We ran r2SCAN with HSE06 band edges on a vacant S site (VS) in InZn3CuS5 [P1] (1a (0.37, 0.2, 0.4), allowed μ_i giving the lowest defect ΔH_f) (remark: further charges may be stable) and found that its defect formation energy ΔH_D,q (q = +2, E_F = E_V) is 0.48 eV, its defect formation energy ΔH_D,q (q = +1, E_F = E_V) is 1.89 eV and its defect formation energy ΔH_D,q (q = 0, E_F = E_V) is 2.48 eV.
As measured, BeFeSi (Γ) has a density of 5.13 g/cm³. We ran r²SCAN on BeFeSi [P63/mmc] and found that its theoretical density is 5.19 g/cm³, its cohesive energy is 4.40 eV per atom and its density of states at the Fermi energy is 0.259 per eV per atom.
When La2Ir4GeAs3 [P-4m2] is calculated with r²SCAN, the plasma frequency is 3.52 eV, the rms Fermi velocity ⟨v_F²⟩^(1/2) is 4.01 ×10⁵ m/s, the ρ·λ is 17.6 ×10⁻¹⁶ Ω m², the smallest principal plasma frequency is 2.59 eV, the highest plasma frequency ω_p in any direction is 3.90 eV and the electrical resistivity times electron mean free path (ρ·λ) for transport along the best axis is 14.8 ×10⁻¹⁶ Ω m².
We ran r²SCAN on a (10-11)-oriented surface of Al3Co2 [R-3m] (4.7 Å thick layer) and found that its average DOS within approximately ±0.2 eV of the Fermi level is 0.385 states/eV per atom and its maximum spin magnetic moment on a single atom is 1.863 μB.
We ran r2SCAN+rVV10 with HSE06 band edges on TeO2(110) on AgGaS2(101) and found that its E_v(film) - E_v(substrate) is -1.09 eV and its E_c(film) - E_c(substrate) is 0.77 eV.
When Au2CoFe6 [P4/nmm] is calculated with r²SCAN, the theoretical density is 11.20 g/cm³, the formation energy ΔE_cp relative to the most competing phases is 10 meV/atom, the cohesive energy is 4.45 eV per atom and the density of states at the Fermi energy is 0.39 per eV per atom.
We ran HSE06 on TaGdSr2O6 [C2/m] and found that its calculated direct band gap is 5.16 eV and its calculated band gap in the presence of spin-orbit coupling is 5.05 eV.
We ran r2SCAN with HSE06 band edges on CuLaS2 [P21/c] and found that its p-type doping limit above the VBM is 0.03 eV and its n-type doping limit below the CBM is 1.08 eV.
We ran r2SCAN with HSE06 band edges on a substitutional O impurity at the P site (OP) in Ga2Ca3P4 [C2/c] (8f site at (0.15, 0.09, 0.94), most favorable growth conditions for the defect) (remark: further charges may be stable) and found that its defect formation energy ΔH_D,q (q = +1, E_F = E_V) is 1.21 eV, its defect formation energy ΔH_D,q (q = 0, E_F = E_V) is 2.14 eV and its defect formation energy ΔH_D,q (q = -1, E_F = E_V) is 3.05 eV.
When Fm-3m LiF(100) on Pm-3m LaAlO3(110) is calculated with r2SCAN+rVV10 with HSE06 band edges, the E_v(film) - E_v(substrate) is -2.71 eV and the E_c(film) - E_c(substrate) is 4.27 eV.
When β-Al2Ca3N4 is calculated with r²SCAN, the effective mass of electrons is 1.20 mₑ.
When a (010)-oriented surface of Zn2MgO3 [Imm2] (outermost layer ZnO, subsurface MgO, from the bulk band edges) is calculated with HSE06, the conduction band minimum below the vacuum level is 3.97 eV.
We ran r²SCAN on NbZr5 [P-62m] and found that its distance between nearest zirconium atoms is 3.05 Å and its nearest-neighbour bond length d(Zr–Nb) is 3.11 Å.
We ran r2SCAN+rVV10 on Mg(H2PO4)2·2H2O [P21/c] and found that its electron effective mass at 15° from [10−1] is 0.49 mₑ and its electron effective mass perpendicular to that direction is 0.51 mₑ.
We ran r2SCAN+rVV10 on SbN2Se2 [C2/m] and found that its unscreened free-carrier plasma energy ħω_p is 2.58 eV, its minimum unscreened ħω_p over polarizations is 0.17 eV, its lowest volume plasmon energy E_p is 1.02 eV, its threshold photon energy ħω_ib for interband absorption is 1.25 eV, its photon-energy span of the clear window above the plasmon is 0.23 eV and its absorptance averaged over the solar spectrum in the opaque limit is 71 %.
We ran LDA on NiCaO2 [P4/mmm] (under 8 GPa) (remark: doubtful) and found that its avg. Fermi velocity v_F is 2.439 10⁵ m/s, its spin polarisation in the vicinity of the Fermi level is -45.71 % and its maximum spin magnetic moment on a single atom is 0.339 μB.